| crystal | symmetry | system | theory | remark | Sommerfeld coefficient [mJ/(mol K²)] |
|---|---|---|---|---|---|
| Al₅Cu₂CoRu | Imm2 | (010) surface, d_slab = 18.5 Å | PBEsol+DMFT | - | 20.277 |
| Ta₄Nb | I4/mmm | with the lattice vectors of NbW₄ | PBEsol+DMFT | - | 14.275 |
| RuNiPd4 | Amm2 | - | PBEsol+DMFT | - | 38.016 |
| B19 TiNi | Pmma | - | PBEsol+DMFT | - | 6.464 |
| Nb₂Ti₃C₄ | C2/m | - | PBEsol+DMFT | - | 7.389 |
| Sn₄Co | Ccce | (010) surface, d_slab = 5.7 Å | PBEsol+DMFT | doubtful: the k-mesh, or the interpolation on it, may be too coarse | 16.280 |
| Mn₄ScLuC₄ | F222 | - | PBEsol+DMFT | - | 28.64 |
| Ta₂ZrTiGe₂ | I4mm | - | PBEsol+DMFT | - | 7.488 |
| Ti₂HfN₂ | Immm | - | PBEsol+DMFT | - | 5.760 |
| Nb₂TaN₃ | P31m | - | PBEsol+DMFT | - | 3.720 |
| Pt2Cu | - | (001) film, about 11 Å thick, with Pd for the outermost Pt | PBEsol+DMFT | - | 10.008 |
| Cu₃Pd₂Y₂ | C2/m | (100) surface, d_slab = 4.4 Å | PBEsol+DMFT | - | 7.749 |
| Co4PtRh3 | R3m | - | PBEsol+DMFT | - | 101.92 |
| WRuAg2 | Cmcm | - | PBEsol+DMFT | - | 5.968 |
| ZrFeSb | P63mc | - | PBEsol+DMFT | - | 17.448 |
| ScTaCoZn | P4mm | - | PBEsol+DMFT | - | 8.828 |
| Co2O3 | Ia-3 | - | PBEsol+DMFT | - | 29.945 |
| Ti₄As₅ | I4/m | - | PBEsol+DMFT | - | 9.594 |
| Ni₃PtCo₂ | Amm2 | - | PBEsol+DMFT | - | 131.46 |
| Cr₂CP₂ | C2/m | with the lattice vectors of V₂CP₂ | PBEsol+DMFT | - | 14.915 |
| γ-Nb4N3 | I4/mmm | - | PBEsol+DMFT | - | 8.211 |
| FeCrRhRuP₄ | Pm | - | PBEsol+DMFT | - | 32.112 |
| Al₄InRhSc | P4/mmm | - | PBEsol+DMFT | - | 4.760 |
| VW₃Se₈ | P6̄m2 | biaxially strained by -1.6% in the (101̄0) plane | PBEsol+DMFT | - | 13.88 |